First-principles data

Mn3P2 (manganese(II) phosphide) in P4_2/nmc by r²SCAN+rVV10 => volume of the unit cell (40 atoms) 722.4 Å³, volume per atom 18.06 Å³
Hf4Ir4Co2Ni2AlGa3 in Fmm2 by DFT (PBEsol) => volume of the unit cell 932.2 Å³, number of formula units Z 4
Zr4GaP in I422 by DFT (r2SCAN) => volume of the unit cell (12 atoms) 232.4 Å³, volume per atom 19.37 Å³
BaCu4Se3 in Cmcm by DFT (r2SCAN) => volume of the unit cell (32 atoms) 645.8 Å³, volume per atom 20.18 Å³
C14 ScMn2 by vdW-DF-cx => volume of the unit cell (12 atoms) 161.3 Å³
TiO2 (titania) in Fd-3m by PET-MAD-S 1.6 (machine-learned potential) => volume of the unit cell (24 atoms) 579.8 Å³
Cd2ZnSe2Te in P3m1 by DFT (PBEsol) => volume of the unit cell (6 atoms) 168.7 Å³, volume per atom 28.12 Å³
SnGe in Cm by DFT (PBEsol) => volume of the unit cell 216.6 Å³, number of formula units Z 4
Cu2HfI6 in P1 by r²SCAN+D4 => volume of the unit cell (18 atoms) 638.3 Å³, volume per atom 35.46 Å³
Ba3Au2Zn2P4 in P-3m1 by PET-OMat-S (machine-learned potential) => volume of the unit cell (Z = 1) 275.1 Å³
EuRu2SiP in I4mm by PET-OMat-S (machine-learned potential) => volume of the unit cell (Z = 2) 171.4 Å³
Pb2ScNbO6 (lead scandium niobate) in P4/mmm by DFT (PBE) => volume of the unit cell (Z = 1) 137.6 Å³